DFT results

| crystal | symmetry | method | result |
|---|---|---|---|
| Br4 Cl2 Pu1 Rb2 | C2/m, #12 | r2SCAN+U | Bader volume averaged over Rb sites 30.5 Å³; Bader volume averaged over Pu sites 18.6 Å³; Bader volume averaged over Br sites 40.8 Å³; Bader volume averaged over Cl sites 34.3 Å³ |
| C4H2N5NaO | P21/c | r2SCAN+rVV10 | Bader volume averaged over Na sites 8.7 Å³; Bader volume averaged over C sites 9.2 Å³; Bader volume averaged over O sites 20.4 Å³; Bader volume averaged over N sites 17.5 Å³; Bader volume averaged over H sites 2.0 Å³ |
| Ba-Ca-Pb compound BaCaPb | Pnma, #62 | r2SCAN | Bader volume averaged over Ba sites 34.0 Å³; Bader volume averaged over Ca sites 18.0 Å³; Bader volume averaged over Pb sites 64.8 Å³ |
| Mg-Pd-Ga compound Mg<sub>3</sub>Pd<sub>4</sub>Ga<sub>7</sub> | C2/m, #12 | r2SCAN | Bader volume averaged over Mg sites 6.5 Å³; Bader volume averaged over Pd sites 22.6 Å³; Bader volume averaged over Ga sites 18.5 Å³ |
| Ca-Au-Ga compound CaAuGa<sub>2</sub> | Cmcm, #63 | r2SCAN | Bader volume averaged over Ca sites 13.4 Å³; Bader volume averaged over Au sites 26.5 Å³; Bader volume averaged over Ga sites 19.1 Å³ |
| Ni12Pd2Ge7 | P-6 | r2SCAN | Bader volume averaged over Ni sites 11.2 Å³; Bader volume averaged over Pd sites 15.8 Å³; Bader volume averaged over Ge sites 13.0 Å³ |
| B2 PdBe | Pm-3m, #221 | r2SCAN | Bader volume averaged over Pd sites 19.8 Å³; Bader volume averaged over Be sites 2.4 Å³ |
| MgIrBr<sub>6</sub> (magnesium iridium bromide) | C2/m, #12 | r2SCAN+rVV10 | Bader volume averaged over Mg sites 5.8 Å³; Bader volume averaged over Ir sites 15.8 Å³; Bader volume averaged over Br sites 34.1 Å³ |
| K-Au compound K<sub>2</sub>Au<sub>3</sub> | Immm, #71 | r2SCAN | Bader volume averaged over K sites 21.2 Å³; Bader volume averaged over Au sites 30.9 Å³ |
| Ba<sub>3</sub>Al<sub>2</sub>Si<sub>3</sub> (barium aluminum silicide) | Cmcm, #63 | r2SCAN | Bader volume averaged over Ba sites 29.8 Å³; Bader volume averaged over Al sites 12.6 Å³; Bader volume averaged over Si sites 37.2 Å³ |
| C<sub>22</sub>H<sub>16</sub>F<sub>6</sub>O<sub>2</sub>S<sub>2</sub> | P-1, #2 | r2SCAN+rVV10 | Bader volume averaged over C sites 9.5 Å³; Bader volume averaged over H sites 6.3 Å³; Bader volume averaged over O sites 13.1 Å³; Bader volume averaged over S sites 27.6 Å³; Bader volume averaged over F sites 15.3 Å³ |
| Li<sub>2</sub>NpSnCl<sub>8</sub> (lithium neptunium tin chloride) | P-1, #2 | r2SCAN+U | Bader volume averaged over Li sites 3.8 Å³; Bader volume averaged over Np sites 18.5 Å³; Bader volume averaged over Sn sites 23.1 Å³; Bader volume averaged over Cl sites 35.4 Å³ |
| Fr<sub>4</sub>BiBr (francium bismuth bromide) | C2/c, #15 | r2SCAN+rVV10 | Bader volume averaged over Fr sites 52.0 Å³; Bader volume averaged over Bi sites 79.1 Å³; Bader volume averaged over Br sites 41.0 Å³ |
| MnNpCl5 | C2/c | r2SCAN+U | Bader volume averaged over Mn sites 14.3 Å³; Bader volume averaged over Np sites 21.4 Å³; Bader volume averaged over Cl sites 35.8 Å³ |
| MnPt<sub>5</sub>Ge (manganese platinum germanide) | P4/mmm, #123 | r2SCAN | Bader volume averaged over Mn sites 9.7 Å³; Bader volume averaged over Pt sites 17.8 Å³; Bader volume averaged over Ge sites 11.1 Å³ |
| B1 P1 Ru2 Sr1 | I4mm, #107 | r2SCAN | Bader volume averaged over Sr sites 18.7 Å³; Bader volume averaged over Ru sites 18.0 Å³; Bader volume averaged over B sites 12.2 Å³; Bader volume averaged over P sites 19.9 Å³ |
| Na<sub>2</sub>PbCuF<sub>6</sub> (sodium lead copper fluoride) | P2<sub>1</sub>/c, #14 | r2SCAN+U | Bader volume averaged over Na sites 8.4 Å³; Bader volume averaged over Pb sites 21.6 Å³; Bader volume averaged over Cu sites 9.4 Å³; Bader volume averaged over F sites 15.3 Å³ |
| La-Cu-Al compound LaCu<sub>2</sub>Al<sub>2</sub> | I4/mmm, #139 | r2SCAN | Bader volume averaged over La sites 22.0 Å³; Bader volume averaged over Cu sites 23.0 Å³; Bader volume averaged over Al sites 12.6 Å³ |
| Sc-Mg-Co compound Sc<sub>5</sub>Mg<sub>4</sub>Co<sub>2</sub> | Pbam, #55 | r2SCAN | Bader volume averaged over Sc sites 15.6 Å³; Bader volume averaged over Mg sites 19.9 Å³; Bader volume averaged over Co sites 33.9 Å³ |
| Cu2Sn | Fd-3m | r2SCAN | Bader volume averaged over Cu sites 13.1 Å³; Bader volume averaged over Sn sites 19.9 Å³ |
| Ba<sub>2</sub>SrRhO<sub>6</sub> (barium strontium rhodium oxide) | C2/m, #12 | r2SCAN | Bader volume averaged over Ba sites 23.7 Å³; Bader volume averaged over Sr sites 15.1 Å³; Bader volume averaged over Rh sites 9.4 Å³; Bader volume averaged over O sites 13.9 Å³ |
| Y-Mg-Au compound YMgAu<sub>4</sub> | C2/m, #12 | r2SCAN | Bader volume averaged over Y sites 14.0 Å³; Bader volume averaged over Mg sites 5.8 Å³; Bader volume averaged over Au sites 24.1 Å³ |
| Cu-Pd-Al compound Cu<sub>2</sub>PdAl | F-43m, #216 | r2SCAN | Bader volume averaged over Cu sites 12.7 Å³; Bader volume averaged over Pd sites 19.6 Å³; Bader volume averaged over Al sites 6.8 Å³ |
| Ca2 Fe3 O24 P6 Sb1 | R3, #146 | r2SCAN+U | Bader volume averaged over Ca sites 13.3 Å³; Bader volume averaged over Fe sites 7.4 Å³; Bader volume averaged over Sb sites 8.7 Å³; Bader volume averaged over P sites 2.8 Å³; Bader volume averaged over O sites 16.0 Å³ |
| V-Co-Rh compound V<sub>4</sub>CoRh<sub>4</sub> | I4/mmm, #139 | r2SCAN | Bader volume averaged over V sites 10.8 Å³; Bader volume averaged over Co sites 11.2 Å³; Bader volume averaged over Rh sites 16.2 Å³ |
| Ti-Mo compound TiMo | Imma, #74 | r2SCAN | Bader volume averaged over Ti sites 11.2 Å³; Bader volume averaged over Mo sites 20.8 Å³ |
| LiTlMnBr<sub>4</sub> (lithium thallium manganese bromide) | I-4, #82 | r2SCAN+U+rVV10 | Bader volume averaged over Li sites 3.8 Å³; Bader volume averaged over Tl sites 31.1 Å³; Bader volume averaged over Mn sites 16.2 Å³; Bader volume averaged over Br sites 40.0 Å³ |
| Pd<sub>3</sub>CuSb (palladium copper antimonide) | P2<sub>1</sub>/m, #11 | r2SCAN | Bader volume averaged over Pd sites 16.3 Å³; Bader volume averaged over Cu sites 11.5 Å³; Bader volume averaged over Sb sites 17.2 Å³ |
| Ir1 Li2 Mg2 Ni1 Sn2 | P-4m2, #115 | r2SCAN | Bader volume averaged over Li sites 3.4 Å³; Bader volume averaged over Mg sites 6.1 Å³; Bader volume averaged over Ni sites 21.9 Å³; Bader volume averaged over Ir sites 31.9 Å³; Bader volume averaged over Sn sites 26.9 Å³ |
| LiBaYO3 | Cmcm | r2SCAN | Bader volume averaged over Li sites 2.7 Å³; Bader volume averaged over Ba sites 23.7 Å³; Bader volume averaged over Y sites 12.5 Å³; Bader volume averaged over O sites 16.3 Å³ |
| monoclinic fergusonite-type HoNbO<sub>4</sub> | - | r2SCAN | Bader volume averaged over Ho sites 12.3 Å³; Bader volume averaged over Nb sites 9.5 Å³; Bader volume averaged over O sites 12.7 Å³ |
| La-Ag-Au compound La<sub>5</sub>Ag<sub>2</sub>Au<sub>5</sub> | C2/m, #12 | r2SCAN | Bader volume averaged over La sites 23.3 Å³; Bader volume averaged over Ag sites 22.9 Å³; Bader volume averaged over Au sites 30.6 Å³ |